CdGaAsS (R3m, rhombohedral), mobile electrons | r²SCAN with spin–orbit coupling | thermopower at 900 K for a doping level of 1e+18 cm⁻³: -325 μV/K | thermopower at 900 K for a doping level of 1e+19 cm⁻³: -152 μV/K
NdBi2O4Cl (P4/mmm, tetragonal), evaluated at temperature T = 300 K | r2SCAN meta-GGA | lattice contribution to the thermal conductivity parallel to a: 8.0 W/mK | κph ∥ b: 8.0 W/mK | phonon thermal conductivity parallel to c: 1.1 W/mK
Ca4BiAsN (I4mm, tetragonal) | r²SCAN+rVV10 | density of states at the Fermi level with spin-orbit coupling: 0.44 per eV per atom
CuMgAuO4 (Imma, orthorhombic) | r2SCAN meta-GGA (remark: elastically unstable) | elastic constant C11: 242 GPa | elastic constant C12: 93.8 GPa | elastic constant C13: 49.0 GPa | elastic constant C22: 266 GPa | elastic constant C23: 61.3 GPa | elastic constant C33: 50.3 GPa
Sr3Rh7Ga2 (R-3m) | r2SCAN meta-GGA | average Sr Bader charge: 1.32 e | average Rh Bader charge: -0.68 e | average Ga Bader charge: 0.41 e
LiZrIrSn (F-43m, cubic) | HSE06 hybrid DFT (remark: doubtful) | CBM effective mass: 5.49 m_0
C3H4N6O2 (P21/c, monoclinic) | r²SCAN+rVV10 | average Bader volume per C atom: 7.1 Å^3 | average Bader volume per H atom: 5.9 Å^3 | average Bader volume per O atom: 15.6 Å^3 | average Bader volume per N atom: 10.8 Å^3
C9H10AgClN6O4 (P-1, triclinic) | r²SCAN+rVV10 | m*_DOS (electrons): 6.7 m_0 | effective density of states in the conduction band at 300 K: 4.3e+20 cm^-3 | energy separation between the two lowest conduction bands: 0.09 eV | hole DOS effective mass: 17 m_0 | hole effective density of states (Nv) at 300 K: 1.8e+21 cm^-3 | ΔE(VB1–VB2): 0.59 eV
Cs2Rb2HFBr2 (P2/m, monoclinic) | SevenNet-0 (machine-learned potential) | highest phonon frequency at q = 0 for the cell used in the calculation: 625.8 1/cm
AlMo4S8 (F-43m, cubic) | r²SCAN and HSE06 | elastic constant C11: 159 GPa | elastic constant C12: 68.1 GPa | elastic constant C44: 59.1 GPa
ordered Zn0.2Hg0.8S0.2Se0.2Te0.6 (Cm, monoclinic) | r²SCAN+D4 | cell volume per atom: 30 Å³/atom
GaAlTe2Se (Cmc21) | r²SCAN+D4 (remark: doubtful: it includes the strain energy of another functional's geometry) | ΔE_mix vs. Cmc21 GaAlSe3 and Cmc21 GaAlTe3: 11.35 meV atom⁻¹
SrMg3Au2 (P6/mmm) | r2SCAN meta-GGA | bulk modulus B0: 56 GPa
Rh2Pd5Pt5 (C2/m, monoclinic) | r2SCAN meta-GGA | cell volume per atom: 15 Å³/atom
Mn2Ga3(001) surface (I4/mmm, tetragonal) | r2SCAN meta-GGA | workfunction: 4.8 eV
MnFe6Ga (P-6m2, hexagonal) | r2SCAN meta-GGA | E_f: 0.0 eV per atom